Computed values

Q: What does PET-OMat-S (machine-learned potential) give for Br3I5Pt4 (space group P1)?
A: The unit cell volume (12 atoms) is 453.1 Å³.